Within PBE0, a Ga–Si defect pair (Ga$_\text{Ge}$–Si$_\text{Ge}$) in rutile germanium dioxide (space group P4$_2$/mnm) is found to have a binding energy (positive means attraction) for Ga$_\text{Ge}^{×}$ + Si$_\text{Ge}^{×}$ -> (Ga$_\text{Ge}$–Si$_\text{Ge}$)$^{×}$ of 0.16 eV and a binding energy (positive means attraction) for Ga$_\text{Ge}$′ + Si$_\text{Ge}^{×}$ -> (Ga$_\text{Ge}$–Si$_\text{Ge}$)′ of 0.05 eV. Au on Si's site next to interstitial vanadium (V, which isn't a vacancy) in diamond cubic Si (space group Fd-3m) was studied in HSE06, where its binding energy (positive means attraction) for Au$_\text{Si}^{×}$ + V$_\text{i}^{••}$ -> (Au$_\text{Si}$–V$_\text{i}$)$^{••}$ equals 0.97 eV, its binding energy (positive means attraction) for Au$_\text{Si}^{×}$ + V$_\text{i}^{•}$ -> (Au$_\text{Si}$–V$_\text{i}$)$^{•}$ equals 1.31 eV, its binding energy (positive means attraction) for Au$_\text{Si}$′ + V$_\text{i}^{•}$ -> (Au$_\text{Si}$–V$_\text{i}$)$^{×}$ equals 1.69 eV and its binding energy (positive means attraction) for Au$_\text{Si}$′ + V$_\text{i}^{×}$ -> (Au$_\text{Si}$–V$_\text{i}$)′ equals 1.95 eV. Within PBE0, an O–vacancy defect pair (O$_\text{N}$–Va$_\text{Si}$) in disilicon dinitride oxide (space group Cmc2$_1$) (remark: O_N–v_Si can rearrange into a lower defect; v_Si(-3) may not be converged; v_Si can rearrange into a lower defect) is found to have a binding energy (positive means attraction) for O$_\text{N}^{•}$ + Va$_\text{Si}$′′′ -> (O$_\text{N}$–Va$_\text{Si}$)′′ of 4.40 eV. Al on Zr's site next to Ta on Hf's site in HfZrO4 (space group Pc) (an ordered alloy) was studied in HSE06 (remark: the host may rearrange around Al_Zr–Ta_Hf(+2); the host may rearrange around Al_Zr(+1)), where its binding energy (positive means attraction) for Fermi level at the host's own trapped hole's level equals 0.10 eV. Within HSE06, an Al–vacancy defect pair (Al$_\text{B}$–Va$_\text{B}$) in h-boron nitride (space group P6$_3$/mmc) (remark: Al_B–v_B(0) has rearranged away from the named sites; v_B can rearrange into a lower defect) is found to have a binding energy (positive means attraction) for p-type limit, E$_F$ = E$_v$ of 2.75 eV, a binding energy (positive means attraction) for E$_F$ = E$_v$ + E$_g$/2 of 1.57 eV and a binding energy (positive means attraction) for neutral pair from neutral constituents of 2.75 eV. A H–H defect pair (H$_\text{i}$–H$_\text{i}$) in IGZO (space group P2/m) (alloy with ordered site occupancy) was studied in PBE0, where its binding energy (positive means attraction) for H$_\text{i}^{•}$ + H$_\text{i}^{•}$ -> (H$_\text{i}$–H$_\text{i}$)$^{••}$ equals -0.26 eV. A B–C defect pair (B$_\text{Si}$–C$_\text{Si}$) in 4H-silicon carbide (space group P6$_3$mc) was studied in HSE06, where its binding energy (positive means attraction) for B$_\text{Si}^{×}$ + C$_\text{Si}^{×}$ + h⁺ -> (B$_\text{Si}$–C$_\text{Si}$)$^{•}$ equals 0.84 eV, its binding energy (positive means attraction) for B$_\text{Si}^{×}$ + C$_\text{Si}^{×}$ -> (B$_\text{Si}$–C$_\text{Si}$)$^{×}$ equals 0.49 eV and its binding energy (positive means attraction) for B$_\text{Si}$′ + C$_\text{Si}^{×}$ -> (B$_\text{Si}$–C$_\text{Si}$)′ equals -0.05 eV. O on C's site next to interstitial C in C (space group Fd-3m) was studied in HSE06, where its binding energy (positive means attraction) for p-type limit, E$_F$ = E$_v$ equals 6.11 eV, its binding energy (positive means attraction) for E$_F$ = E$_v$ + E$_g$/2 equals 9.61 eV, its binding energy (positive means attraction) for n-type limit, E$_F$ = E$_c$ equals 7.18 eV and its binding energy (positive means attraction) for neutral pair from neutral constituents equals 9.61 eV. An Al–H defect pair (Al$_\text{Hf}$–H$_\text{i}$) in monoclinic hafnium oxide (space group P2$_1$/c) was studied in HSE06, where its binding energy (positive means attraction) for E$_F$ = E$_v$ + E$_g$/2 equals 0.79 eV, its binding energy (positive means attraction) for n-type limit, E$_F$ = E$_c$ equals 0.03 eV and its binding energy (positive means attraction) for neutral pair from neutral constituents equals 5.39 eV. Hf on Al's site next to Li on Al's site in wurtzite AlN (space group P63mc) was studied in HSE06, where its binding energy (positive means attraction) for p-type limit, E$_F$ = E$_v$ equals -0.05 eV, its binding energy (positive means attraction) for E$_F$ = E$_v$ + E$_g$/2 equals 1.37 eV, its binding energy (positive means attraction) for n-type limit, E$_F$ = E$_c$ equals 0.56 eV and its binding energy (positive means attraction) for neutral pair from neutral constituents equals 4.68 eV. An Ag–Li defect pair (Ag$_\text{Zn}$–Li$_\text{i}$) in wurtzite zinc oxide was studied in PBE0, where its binding energy (positive means attraction) for Ag$_\text{Zn}^{×}$ + Li$_\text{i}^{•}$ -> (Ag$_\text{Zn}$–Li$_\text{i}$)$^{•}$ equals 0.30 eV and its binding energy (positive means attraction) for Ag$_\text{Zn}$′ + Li$_\text{i}^{•}$ -> (Ag$_\text{Zn}$–Li$_\text{i}$)$^{×}$ equals 0.83 eV. Zn on In's site next to interstitial F in bixbyite In2O3 (space group Ia-3) was studied in PBE0 (remark: Zn_In–F_i can rearrange into a lower defect; F_i can rearrange into a lower defect), where its binding energy (positive means attraction) for Zn$_\text{In}$′ + F$_\text{i}^{×}$ -> (Zn$_\text{In}$–F$_\text{i}$)′ equals 0.41 eV and its binding energy (positive means attraction) for Zn$_\text{In}$′ + F$_\text{i}$′ -> (Zn$_\text{In}$–F$_\text{i}$)′′ equals -0.29 eV. Within HSE06, a Mg–H defect pair (Mg$_\text{Zr}$–H$_\text{i}$) in monoclinic zirconia (space group P2$_1$/c) is found to have a binding energy (positive means attraction) for E$_F$ = E$_v$ + E$_g$/2 of 0.95 eV, a binding energy (positive means attraction) for n-type limit, E$_F$ = E$_c$ of -0.18 eV and a binding energy (positive means attraction) for neutral pair from neutral constituents of 3.96 eV. Within HSE06, P on Se's site next to Re on W's site in 2H-WSe2 (space group P63/mmc) (remark: the donor level of Re_W is probably too deep) is found to have a binding energy (positive means attraction) for p-type limit, E$_F$ = E$_v$ of 0.48 eV, a binding energy (positive means attraction) for E$_F$ = E$_v$ + E$_g$/2 of 0.63 eV and a binding energy (positive means attraction) for neutral pair from neutral constituents of 1.57 eV. Within HSE06, B on Ge's site next to a vacancy of Si in zinc-blende SiGe (space group F-43m) (an ordered alloy) is found to have a binding energy (positive means attraction) for p-type limit, E$_F$ = E$_v$ of 0.45 eV, a binding energy (positive means attraction) for E$_F$ = E$_v$ + E$_g$/2 of -0.16 eV, a binding energy (positive means attraction) for n-type limit, E$_F$ = E$_c$ of -0.77 eV and a binding energy (positive means attraction) for neutral pair from neutral constituents of 0.44 eV.